At the r2SCAN meta-GGA level, Ta5Pd3Se in P4/nmm shows a magnetic moment of 0.00 μB per formula unit.
At the r2SCAN meta-GGA level, monoclinic Eu2MgVO6 in C2/m shows a net moment per formula unit of 13.0 μB.
At the r2SCAN+rVV10 level, Sb2CNS3F11 in P-1 shows a net magnetic moment of 1.00 μB per formula unit.
At the r2SCAN meta-GGA level, cubic NaWO3 in Im-3 shows a total spin moment of 0.00 μB/formula unit.
At the r2SCAN meta-GGA level, RuPt6Ni in P4/mmm (remark: another spin order may be lower) shows a net moment per formula unit of 4.98 μB.
According to r2SCAN+rVV10, rhombohedral Pb3I4Br2 in R-3m has a net moment per formula unit of 0.00 μB.
According to r2SCAN+U+rVV10, LaFe3O6 in Pna21 has a total magnetic moment of 0.00 μB/formula unit.
According to r2SCAN meta-GGA, triclinic Si7O2N7H3 in P1 has a total spin moment per formula unit of 0.00 μB.
According to r2SCAN meta-GGA, cubic Mg3PN in Pm-3m has a total spin moment of 0.00 μB/formula unit.
According to r2SCAN meta-GGA, cubic IrBe2Zn in Fm-3m has a total magnetic moment per formula unit of 0.00 μB.
At the r2SCAN+rVV10 level, monoclinic LaCO in C2/m shows a total magnetic moment per formula unit of 0.00 μB.
At the r2SCAN+rVV10 level, triclinic Mg7Cd16Zn8WSe32 in P1 shows a magnetic moment of 0.00 μB/formula unit.
According to rVV10, WReS3Se in P3m1 has a net moment per formula unit of 0.27 μB.
According to r2SCAN meta-GGA, orthorhombic ThAl in Cmcm (remark: the magnetic order is undecided) has a net moment per formula unit of 0.47 μB.
According to r2SCAN meta-GGA, tetragonal PbCrS2 in P4/nmm (remark: another spin order may be lower) has a net moment per formula unit of 3.98 μB.
At the r2SCAN meta-GGA level, TaS2 in P63/mmc (remark: the magnetic order is undecided) shows a total spin moment of 0.7 μB/formula unit.
According to r2SCAN meta-GGA, monoclinic Ba2FeN2 in C2/m has a magnetic moment of 0.00 μB/formula unit.
According to r2SCAN meta-GGA, tetragonal CoNi6Ga in P4/mmm has a net magnetic moment of 5.45 μB/formula unit.
According to r2SCAN meta-GGA, orthorhombic LaPt2 in Cmmm has a total spin moment of 0.00 μB per formula unit.
At the PBEsol+U level, Hf2TiO5 in Cmc21 (remark: another spin order may be lower) shows a total magnetic moment per formula unit of 2.0 μB.
According to HSE06 hybrid DFT, trigonal Mg3Mn2HgS6 in P3m1 (remark: not the ground state) has a total moment μ_tot of 10.00 μB per formula unit.
At the LDA (VWN) level, tetragonal Eu2STe in P4/mmm (remark: another spin order may be lower) shows a magnetic moment per formula unit of 13.91 μB.
At the r2SCAN meta-GGA level, cubic TiFeCo2 in Fm-3m shows a total moment μ_tot of 5.7 μB per formula unit.
According to r2SCAN+U, tetragonal VIBr in I4_1md has a net moment per formula unit of 0.00 μB.